| Formula | Symmetry | Case | Functional | Result |
|---|---|---|---|---|
| KMgAs | P4/nmm | at 600 K | r²SCAN+rVV10 | phonon thermal conductivity 2.3 W/(m K); lattice thermal conductivity κl in the absence of isotopic disorder 2.3 W/(m K); lattice thermal conductivity at a grain size of 100 nm 1.9 W/(m K); lattice thermal diffusivity 1.5 mm²/s; constant-volume heat capacity 1.55 MJ/(m³ K); heat-capacity-weighted phonon–phonon linewidth in per cent of frequency 3.1 |
| InSn4Te5 | R-3m | - | r²SCAN+rVV10 | reflectivity (450 nm) 66 %; reflectivity (550 nm) 74 %; reflectivity (633 nm) 73 %; reflectivity (650 nm) 73 % |